Calculated properties

## Rb2S2 [P-62m], electrons
r2SCAN with spin–orbit coupling results
thermopower at 300 K for a doping level of 1e+18 cm⁻³: -464 μV/K
thermopower at 300 K for a doping level of 1e+19 cm⁻³: -270 μV/K
thermopower at 300 K for a doping level of 1e+20 cm⁻³: -108 μV/K
thermopower at 300 K for a doping level of 1e+21 cm⁻³: -47 μV/K

## rhombohedral Ge2O3 [R-3], conduction electrons
HSE06 with spin–orbit coupling results
thermopower at 300 K for a doping level of 1e+18 cm⁻³: -677 μV/K
thermopower at 300 K for a doping level of 1e+19 cm⁻³: -478 μV/K
thermopower at 300 K for a doping level of 1e+20 cm⁻³: -281 μV/K
thermopower at 300 K for a doping level of 1e+21 cm⁻³: -96 μV/K

## defect chalcopyrite CdGa2Te4 [I-4], electrons
r2SCAN with spin–orbit coupling results
thermopower at 300 K for a doping level of 1e+18 cm⁻³: -458 μV/K
thermopower at 300 K for a doping level of 1e+19 cm⁻³: -270 μV/K
thermopower at 300 K for a doping level of 1e+20 cm⁻³: -120 μV/K
thermopower at 300 K for a doping level of 1e+21 cm⁻³: -47 μV/K

## triclinic C2H3KN8O2 [P-1], hole transport
r2SCAN with spin–orbit coupling results
remark: The holes are so heavy that they may hop rather than move in bands, which the calculation assumes
thermopower at 300 K for a doping level of 1e+18 cm⁻³: 696 μV/K
thermopower at 300 K for a doping level of 1e+19 cm⁻³: 498 μV/K
thermopower at 300 K for a doping level of 1e+20 cm⁻³: 300 μV/K
thermopower at 300 K for a doping level of 1e+21 cm⁻³: 100 μV/K

## orthorhombic BaMg5Si3 [Cmcm], hole transport
HSE06 with spin–orbit coupling results
thermopower at 300 K for a doping level of 1e+18 cm⁻³: 61 μV/K
thermopower at 300 K for a doping level of 1e+19 cm⁻³: 194 μV/K
thermopower at 300 K for a doping level of 1e+20 cm⁻³: 102 μV/K
thermopower at 300 K for a doping level of 1e+21 cm⁻³: 29 μV/K

## zircon-type TmPO4, conduction electrons
r2SCAN with spin–orbit coupling results
thermopower at 300 K for a doping level of 1e+18 cm⁻³: -567 μV/K
thermopower at 300 K for a doping level of 1e+19 cm⁻³: -378 μV/K
thermopower at 300 K for a doping level of 1e+20 cm⁻³: -227 μV/K
thermopower at 300 K for a doping level of 1e+21 cm⁻³: -96 μV/K

## monoclinic Bi2GeO5 [C2/c], conduction electrons
r2SCAN with spin–orbit coupling results
thermopower at 300 K for a doping level of 1e+18 cm⁻³: -556 μV/K
thermopower at 300 K for a doping level of 1e+19 cm⁻³: -359 μV/K
thermopower at 300 K for a doping level of 1e+20 cm⁻³: -175 μV/K

## cubic Sr3LaP3 [P2_13], conduction electrons
HSE06 with spin–orbit coupling results
thermopower at 300 K for a doping level of 1e+18 cm⁻³: -588 μV/K
thermopower at 300 K for a doping level of 1e+19 cm⁻³: -392 μV/K
thermopower at 300 K for a doping level of 1e+20 cm⁻³: -209 μV/K
thermopower at 300 K for a doping level of 1e+21 cm⁻³: -94 μV/K

## rhombohedral Sn3As2Te2S4 [R-3m], conduction electrons
HSE06 with spin–orbit coupling results
thermopower at 300 K for a doping level of 1e+18 cm⁻³: -243 μV/K
thermopower at 300 K for a doping level of 1e+19 cm⁻³: -122 μV/K
thermopower at 300 K for a doping level of 1e+20 cm⁻³: -51 μV/K

## CIPS (CuInP2S6), hole transport
r2SCAN with spin–orbit coupling results
thermopower at 300 K for a doping level of 1e+18 cm⁻³: 616 μV/K
thermopower at 300 K for a doping level of 1e+19 cm⁻³: 420 μV/K
thermopower at 300 K for a doping level of 1e+20 cm⁻³: 237 μV/K
thermopower at 300 K for a doping level of 1e+21 cm⁻³: 101 μV/K

## cubic TiP2O7 [Pa-3], hole transport
r2SCAN with spin–orbit coupling results
remark: The holes are so heavy that they may hop rather than move in bands, which the calculation assumes
thermopower at 300 K for a doping level of 1e+18 cm⁻³: 796 μV/K
thermopower at 300 K for a doping level of 1e+19 cm⁻³: 597 μV/K
thermopower at 300 K for a doping level of 1e+20 cm⁻³: 399 μV/K
thermopower at 300 K for a doping level of 1e+21 cm⁻³: 198 μV/K

## monoclinic ScSbSe3 [P2_1/m], hole transport
r2SCAN with spin–orbit coupling results
remark: The undoped crystal's own electrons and holes change the coefficient by 10 μV/K or more up to 10¹⁸ per cm³ at 900 K, and the second set's often at heavier doping and lower temperature too. Those values hang on the gap, and on giving electrons and holes the same relaxation time. r2SCAN usually makes a gap too narrow. HSE06 gives these bands a gap of 1.08 eV
thermopower at 300 K for a doping level of 1e+18 cm⁻³: 435 μV/K
thermopower at 300 K for a doping level of 1e+19 cm⁻³: 240 μV/K
thermopower at 300 K for a doping level of 1e+20 cm⁻³: 80 μV/K
thermopower at 300 K for a doping level of 1e+21 cm⁻³: 19 μV/K

## La3TaO7 [Cmmm], electrons
HSE06 with spin–orbit coupling results
thermopower at 300 K for a doping level of 1e+18 cm⁻³: -580 μV/K
thermopower at 300 K for a doping level of 1e+19 cm⁻³: -384 μV/K
thermopower at 300 K for a doping level of 1e+20 cm⁻³: -201 μV/K
thermopower at 300 K for a doping level of 1e+21 cm⁻³: -46 μV/K

## monoclinic Se2S [P2_1], hole transport
r2SCAN with spin–orbit coupling results
thermopower at 300 K for a doping level of 1e+18 cm⁻³: 496 μV/K
thermopower at 300 K for a doping level of 1e+19 cm⁻³: 301 μV/K
thermopower at 300 K for a doping level of 1e+20 cm⁻³: 132 μV/K
thermopower at 300 K for a doping level of 1e+21 cm⁻³: 61 μV/K

## monoclinic CaNb2O6 [C2/m], conduction electrons
r2SCAN with spin–orbit coupling results
thermopower at 300 K for a doping level of 1e+18 cm⁻³: -571 μV/K
thermopower at 300 K for a doping level of 1e+19 cm⁻³: -374 μV/K
thermopower at 300 K for a doping level of 1e+20 cm⁻³: -187 μV/K
thermopower at 300 K for a doping level of 1e+21 cm⁻³: -64 μV/K

## Sb3AsS6 [Pmc21], holes
r2SCAN with spin–orbit coupling results
remark: The undoped crystal's own electrons and holes change the coefficient by 10 μV/K or more up to 10¹⁸ per cm³ at 900 K, and the second set's often at heavier doping and lower temperature too. Those values hang on the gap, and on giving electrons and holes the same relaxation time. r2SCAN usually makes a gap too narrow. HSE06 gives these bands a gap of 1.42 eV
thermopower at 300 K for a doping level of 1e+18 cm⁻³: 631 μV/K
thermopower at 300 K for a doping level of 1e+19 cm⁻³: 433 μV/K
thermopower at 300 K for a doping level of 1e+20 cm⁻³: 237 μV/K
thermopower at 300 K for a doping level of 1e+21 cm⁻³: 55 μV/K

## SrLaGa3O7 [Cmm2], electrons
HSE06 with spin–orbit coupling results
thermopower at 300 K for a doping level of 1e+18 cm⁻³: -374 μV/K
thermopower at 300 K for a doping level of 1e+19 cm⁻³: -186 μV/K
thermopower at 300 K for a doping level of 1e+20 cm⁻³: -56 μV/K

## KScS2 [R-3m], holes
r2SCAN with spin–orbit coupling results
thermopower at 300 K for a doping level of 1e+18 cm⁻³: 519 μV/K
thermopower at 300 K for a doping level of 1e+19 cm⁻³: 327 μV/K
thermopower at 300 K for a doping level of 1e+20 cm⁻³: 168 μV/K
thermopower at 300 K for a doping level of 1e+21 cm⁻³: 44 μV/K

## monoclinic Ag2AuAlF6 [C2/m], hole transport
HSE06 with spin–orbit coupling results
thermopower at 300 K for a doping level of 1e+18 cm⁻³: 776 μV/K
thermopower at 300 K for a doping level of 1e+19 cm⁻³: 577 μV/K
thermopower at 300 K for a doping level of 1e+20 cm⁻³: 380 μV/K
thermopower at 300 K for a doping level of 1e+21 cm⁻³: 190 μV/K

## Te3Se4 [C2/m], electrons
r2SCAN with spin–orbit coupling results
remark: The undoped crystal's own electrons and holes change the coefficient by 10 μV/K or more up to 10²¹ per cm³ at 300 K, up to 10²¹ at 600 K and up to 10²¹ at 900 K, and the second set's often at heavier doping and lower temperature too. Those values, of which some even have their sign reversed, hang on the overlap, and on giving electrons and holes the same relaxation time. r2SCAN can close a real gap. HSE06 gives these bands no gap
thermopower at 300 K for a doping level of 1e+18 cm⁻³: 0 μV/K
thermopower at 300 K for a doping level of 1e+19 cm⁻³: 1 μV/K
thermopower at 300 K for a doping level of 1e+20 cm⁻³: 2 μV/K
thermopower at 300 K for a doping level of 1e+21 cm⁻³: 11 μV/K

## tetragonal Pb2OF2 [P4_2/nmc], hole transport
r2SCAN with spin–orbit coupling results
thermopower at 300 K for a doping level of 1e+18 cm⁻³: 735 μV/K
thermopower at 300 K for a doping level of 1e+19 cm⁻³: 537 μV/K
thermopower at 300 K for a doping level of 1e+20 cm⁻³: 342 μV/K
thermopower at 300 K for a doping level of 1e+21 cm⁻³: 167 μV/K

## CaLa2PdO6 [P21/c], holes
HSE06 with spin–orbit coupling results
thermopower at 300 K for a doping level of 1e+18 cm⁻³: 727 μV/K
thermopower at 300 K for a doping level of 1e+19 cm⁻³: 528 μV/K
thermopower at 300 K for a doping level of 1e+20 cm⁻³: 330 μV/K
thermopower at 300 K for a doping level of 1e+21 cm⁻³: 139 μV/K

## PbFCl-type NdSeF, conduction electrons
HSE06 results
thermopower at 300 K for a doping level of 1e+18 cm⁻³: -381 μV/K
thermopower at 300 K for a doping level of 1e+19 cm⁻³: -193 μV/K
thermopower at 300 K for a doping level of 1e+20 cm⁻³: -58 μV/K

## hexagonal BaCuAs [P6_3/mmc], hole transport
HSE06 with spin–orbit coupling results
thermopower at 300 K for a doping level of 1e+18 cm⁻³: 151 μV/K
thermopower at 300 K for a doping level of 1e+19 cm⁻³: 127 μV/K
thermopower at 300 K for a doping level of 1e+20 cm⁻³: 67 μV/K

## monoclinic ordered SiSe1.5S0.5 [Cm], conduction electrons
HSE06 with spin–orbit coupling results
thermopower at 300 K for a doping level of 1e+18 cm⁻³: -485 μV/K
thermopower at 300 K for a doping level of 1e+19 cm⁻³: -290 μV/K
thermopower at 300 K for a doping level of 1e+20 cm⁻³: -116 μV/K
thermopower at 300 K for a doping level of 1e+21 cm⁻³: -32 μV/K

## inverse spinel Zn2SnO4 [Imma], conduction electrons
r2SCAN with spin–orbit coupling results
thermopower at 300 K for a doping level of 1e+18 cm⁻³: -314 μV/K
thermopower at 300 K for a doping level of 1e+19 cm⁻³: -136 μV/K
thermopower at 300 K for a doping level of 1e+20 cm⁻³: -36 μV/K

## triclinic CsSb2S4 [P-1], hole transport
HSE06 with spin–orbit coupling results
thermopower at 300 K for a doping level of 1e+18 cm⁻³: 542 μV/K
thermopower at 300 K for a doping level of 1e+19 cm⁻³: 345 μV/K
thermopower at 300 K for a doping level of 1e+20 cm⁻³: 168 μV/K
thermopower at 300 K for a doping level of 1e+21 cm⁻³: 51 μV/K

## trigonal Cu2ScGaO4 [P-3m1], hole transport
HSE06 with spin–orbit coupling results
thermopower at 300 K for a doping level of 1e+18 cm⁻³: 791 μV/K
thermopower at 300 K for a doping level of 1e+19 cm⁻³: 593 μV/K
thermopower at 300 K for a doping level of 1e+20 cm⁻³: 394 μV/K
thermopower at 300 K for a doping level of 1e+21 cm⁻³: 198 μV/K

## orthorhombic Sr2NbO3N [Cmcm], hole transport
HSE06 with spin–orbit coupling results
thermopower at 300 K for a doping level of 1e+18 cm⁻³: 525 μV/K
thermopower at 300 K for a doping level of 1e+19 cm⁻³: 327 μV/K
thermopower at 300 K for a doping level of 1e+20 cm⁻³: 133 μV/K
thermopower at 300 K for a doping level of 1e+21 cm⁻³: 20 μV/K

## orthorhombic Cs2BeF4 [Pnma], hole transport
r2SCAN with spin–orbit coupling results
remark: The holes are so heavy that they may hop rather than move in bands, which the calculation assumes
thermopower at 300 K for a doping level of 1e+18 cm⁻³: 778 μV/K
thermopower at 300 K for a doping level of 1e+19 cm⁻³: 579 μV/K
thermopower at 300 K for a doping level of 1e+20 cm⁻³: 381 μV/K
thermopower at 300 K for a doping level of 1e+21 cm⁻³: 185 μV/K

## tetragonal AgZnPS4 [I-4], conduction electrons
HSE06 with spin–orbit coupling results
thermopower at 300 K for a doping level of 1e+18 cm⁻³: -621 μV/K
thermopower at 300 K for a doping level of 1e+19 cm⁻³: -429 μV/K
thermopower at 300 K for a doping level of 1e+20 cm⁻³: -265 μV/K
thermopower at 300 K for a doping level of 1e+21 cm⁻³: -123 μV/K

## tetragonal Rb2HgO2 [I4/mmm], conduction electrons
HSE06 with spin–orbit coupling results
thermopower at 300 K for a doping level of 1e+18 cm⁻³: -630 μV/K
thermopower at 300 K for a doping level of 1e+19 cm⁻³: -432 μV/K
thermopower at 300 K for a doping level of 1e+20 cm⁻³: -239 μV/K
thermopower at 300 K for a doping level of 1e+21 cm⁻³: -72 μV/K